DFT results

compound & space group & functional & result \\
\hline
K2CuCl2F2 & Cmce & r²SCAN+U & number of electrons in occupied 2p states per F atom 5.8; barycentre of the filled part of the F 2p band referenced to the valence band edge E_v -2.65 eV \\
BaCu(PO4)F & P212121 & r2SCAN & number of electrons in occupied 2p states per O atom 5.1; barycentre of the filled part of the O 2p band referenced to the valence band edge E_v -3.75 eV; number of electrons in occupied 2p states per F atom 5.8; barycentre of the filled part of the F 2p band referenced to the valence band edge E_v -4.18 eV \\
LaBi6O4(PO4)4 & P-1 & r2SCAN & number of electrons in occupied 6p states per Bi atom 1.3; barycentre of the filled part of the Bi 6p band referenced to the valence band edge E_v -6.10 eV; number of electrons in occupied 3p states per P atom 1.0; barycentre of the filled part of the P 3p band referenced to the valence band edge E_v -7.91 eV; number of electrons in occupied 2p states per O atom 4.9; barycentre of the filled part of the O 2p band referenced to the valence band edge E_v -5.45 eV \\
Ba2Ag2F7 & C2/m & r2SCAN & number of electrons in occupied 4d states per Ag atom 9.6; barycentre of the filled part of the Ag 4d band referenced to the valence band edge E_v -1.92 eV; number of electrons in occupied 5p states per Ba atom 5.9; barycentre of the filled part of the Ba 5p band referenced to the valence band edge E_v -10.41 eV; number of electrons in occupied 2p states per F atom 5.8; barycentre of the filled part of the F 2p band referenced to the valence band edge E_v -3.05 eV \\
C16H12Ca3N2O16 & P-1 & r²SCAN+rVV10 & number of electrons in occupied 1s states per H atom 0.5; barycentre of the filled part of the H 1s band referenced to the valence band edge E_v -5.86 eV \\
WN & Cm & r2SCAN & number of electrons in occupied 5d states per W atom 4.2; normalized first moment of the occupied W 5d projected density of states about E_F -3.84 eV; number of electrons in occupied 2p states per N atom 4.1; normalized first moment of the occupied N 2p projected density of states about E_F -5.65 eV \\
GeSb3Te6 & P21/m & r²SCAN+rVV10 & number of electrons in occupied 5s states per Te atom 1.9; normalized first moment of the occupied Te 5s projected density of states about E_F -10.92 eV; number of electrons in occupied 5p states per Te atom 4.2; normalized first moment of the occupied Te 5p projected density of states about E_F -2.43 eV \\
C14H10N2 & P21/c & r²SCAN+rVV10 & number of electrons in occupied 2p states per C atom 2.7; barycentre of the filled part of the C 2p band referenced to the valence band edge E_v -5.29 eV; number of electrons in occupied 1s states per H atom 0.6; barycentre of the filled part of the H 1s band referenced to the valence band edge E_v -6.71 eV; number of electrons in occupied 2p states per N atom 3.7; barycentre of the filled part of the N 2p band referenced to the valence band edge E_v -6.76 eV \\
Ti5RhPd4 & P4/mmm & r2SCAN & number of electrons in occupied 3d states per Ti atom 2.8; normalized first moment of the occupied Ti 3d projected density of states about E_F -1.91 eV; number of electrons in occupied 4d states per Rh atom 8.3; normalized first moment of the occupied Rh 4d projected density of states about E_F -3.32 eV; number of electrons in occupied 4d states per Pd atom 9.2; normalized first moment of the occupied Pd 4d projected density of states about E_F -3.85 eV \\
WO(P2O7) & Pnma & r2SCAN & number of electrons in occupied 5d states per W atom 3.1; barycentre of the filled part of the W 5d band referenced to the valence band edge E_v -4.95 eV; number of electrons in occupied 3p states per P atom 1.1; barycentre of the filled part of the P 3p band referenced to the valence band edge E_v -5.76 eV; number of electrons in occupied 2p states per O atom 4.9; barycentre of the filled part of the O 2p band referenced to the valence band edge E_v -3.30 eV \\
SrSn5Cl12 & C2/m & r²SCAN+rVV10 & number of electrons in occupied 5s states per Sn atom 2.0; barycentre of the filled part of the Sn 5s band referenced to the valence band edge E_v -4.70 eV; number of electrons in occupied 5p states per Sn atom 1.3; number of electrons in occupied 3p states per Cl atom 5.5; barycentre of the filled part of the Cl 3p band referenced to the valence band edge E_v -2.75 eV \\
Ba4RhGa3 & Pmm2 & r2SCAN & number of electrons in occupied 5p states per Ba atom 5.9; normalized first moment of the occupied Ba 5p projected density of states about E_F -14.16 eV; number of electrons in occupied 4d states per Rh atom 8.7; normalized first moment of the occupied Rh 4d projected density of states about E_F -1.94 eV; number of electrons in occupied 4s states per Ga atom 1.4; normalized first moment of the occupied Ga 4s projected density of states about E_F -5.99 eV \\
SrScPt2Ga & I-4m2 & r2SCAN & number of electrons in occupied 3d states per Sc atom 1.8; normalized first moment of the occupied Sc 3d projected density of states about E_F -2.75 eV; number of electrons in occupied 5d states per Pt atom 9.1; normalized first moment of the occupied Pt 5d projected density of states about E_F -3.60 eV; number of electrons in occupied 4s states per Ga atom 1.4; normalized first moment of the occupied Ga 4s projected density of states about E_F -6.66 eV \\
Ac4Ti4O11 & Pm & r²SCAN+U & number of electrons in occupied 6d states per Ac atom 1.2; barycentre of the filled part of the Ac 6d band referenced to the valence band edge E_v -5.49 eV; number of electrons in occupied 5f states per Ac atom 0.4; barycentre of the filled part of the Ac 5f band referenced to the valence band edge E_v -5.32 eV; number of electrons in occupied 3d states per Ti atom 2.2; barycentre of the filled part of the Ti 3d band referenced to the valence band edge E_v -4.05 eV \\
Zr3InB & Pm-3m & r2SCAN & number of electrons in occupied 4d states per Zr atom 2.9; normalized first moment of the occupied Zr 4d projected density of states about E_F -1.99 eV; number of electrons in occupied 5s states per In atom 1.2; normalized first moment of the occupied In 5s projected density of states about E_F -5.94 eV; number of electrons in occupied 5p states per In atom 2.6; normalized first moment of the occupied In 5p projected density of states about E_F -1.98 eV \\
ScCu4P2 & R-3m & r2SCAN & number of electrons in occupied 3d states per Sc atom 2.0; normalized first moment of the occupied Sc 3d projected density of states about E_F -3.06 eV; number of electrons in occupied 3d states per Cu atom 9.7; normalized first moment of the occupied Cu 3d projected density of states about E_F -3.87 eV; number of electrons in occupied 3p states per P atom 4.2; normalized first moment of the occupied P 3p projected density of states about E_F -4.85 eV \\